First-principles data

r2SCAN meta-GGA gives LaMnSbO [P4/nmm] a ρ of 6.35 g/cc, an energy relative to competing phases of -114 meV/atom and a cohesive energy Ec of 5.16 eV per atom.
rVV10 predicts that a 2D form of ThTe₂I₂ [C2/m] (number of layers: 1) has a cleaving energy of 0.29 J m-2.